Calculated properties

With r²SCAN, we obtain for ScMnP (space group Cmcm, no. 63) a volume of the unit cell (Z = 8) of 393.6 Å³.

With PBEsol, we obtain for PbHg$_{2}$BeTe$_{4}$ (space group R3m, no. 160) a conventional cell volume (hexagonal axes, Z = 3) of 805.6 Å³.

With rVV10, we obtain for ZnIn$_{2}$P$_{2}$Br$_{2}$ (space group R3m, no. 160) a unit cell volume (hexagonal axes, Z = 6) of 1199 Å³.

Calculations on Zn$_{5}$S$_{4}$Te (space group I$\bar{4}$m2, no. 119) with r²SCAN yield a cell volume V (20 atoms) of 424.1 Å³ and a volume per atom of 21.21 Å³.

With r²SCAN, we obtain for Li$_{2}$Pt$_{3}$As (space group R$\bar{3}$m, no. 166) a unit cell volume (hexagonal axes, 18 atoms) of 292.0 Å³.

With r²SCAN, we obtain for Fe$_{8}$Ir (space group I4/mmm, no. 139) a conventional cell volume of 219.4 Å³, a number of atoms in the cell of 18 and a volume per atom of 12.19 Å³.

Calculations on Be$_{4}$Mg$_{3}$Se$_{2}$Te$_{5}$ (space group R3m, no. 160) with r²SCAN yield a cell volume (hexagonal axes, 42 atoms) of 1063 Å³.

With rev-vdW-DF2, we obtain for carborundum (SiC) (space group Cmmm, no. 65) a cell volume of 117.0 Å³, a number of atoms in the cell of 8 and a volume per atom of 14.62 Å³.

With r²SCAN, we obtain for TaBSe (space group Cmcm) a unit cell volume of 183.6 Å³ and a number of formula units Z of 4.

Calculations on UPu$_{2}$F$_{8}$ (space group C2/m, no. 12) with r2SCAN+U yield a cell volume V (Z = 2) of 400.6 Å³ and a volume per atom of 18.21 Å³.

With r2SCAN+rVV10, we obtain for Ti$_{2}$SiN (space group R$\bar{3}$m, no. 166) a unit cell volume (hexagonal axes) of 149.2 Å³ and a number of formula units Z of 3.

With r²SCAN, we obtain for strontium cyanate (SrC$_{2}$O$_{2}$N$_{2}$) (space group R3c, no. 161) a cell volume V (hexagonal axes) of 1544 Å³ and a number of formula units Z of 18.